rhombohedral KScS2 (R-3m, no. 166) by r2SCAN => nearest neighbours (Sc–S) 2.62 Å, nearest neighbours (K–S) 3.14 Å
tetragonal Sr2Ni4ZnGe3 (P-4m2, no. 115) by r2SCAN => interband ε2 (3 eV) 7.0, interband ε2 (5 eV) 5.8
pyrochlore Sc2Si2O7 (Fd-3m), +4.5% shear strain between [001] and [110] by HSE03 => calculated band gap 5.2 eV
RbLiUS3 (Cmcm) by r2SCAN+rVV10 => field gradient Vzz (Rb) 2.13 ×10²¹ V/m², field gradient's asymmetry (Rb) 0.01, quadrupole coupling size (Rb) 6.88 MHz, highest NQR line (Rb) 3.44 MHz, field gradient Vzz (Li) 0.055 ×10²¹ V/m², field gradient's asymmetry (Li) 0.85
orthorhombic titanium(II) telluride (Pnma, no. 62) by r2SCAN => density of states within about 0.4 eV of the Fermi level 0.688 states/eV per atom
orthorhombic Ba5Si2N6 (P212121, no. 19), carbon atom occupying a nitrogen lattice site (C_N), site 4a at 0.06 0.82 0.39 by r2SCAN with HSE06 band edges => transition level above valence band (+3/+2) 0.35 eV, transition level below conduction band (+3/+2) 2.13 eV, transition level above valence band (0/-1) 1.54 eV, transition level below conduction band (0/-1) 0.93 eV
monoclinic Pb(XeF2)3(AsF6)2 (C2/m, no. 12) by r2SCAN+rVV10 => hole mass (along b) 2.1 m_e, hole mass (at 3° from the normal to the bc plane) 2.8 m_e, hole mass (at 3° from c) 5.3 m_e
rhombohedral MgIn3Sn3 (R-3, no. 148), recoil-free γ-ray resonance absorption by tin-119 by r2SCAN => isomer shift against CaSnO3 or SnO2 (Sn) 2.81 mm/s, quadrupole splitting (Sn) 0.35 mm/s, field gradient Vzz (Sn) -3.87 ×10²¹ V/m², field gradient's asymmetry (Sn) 0.71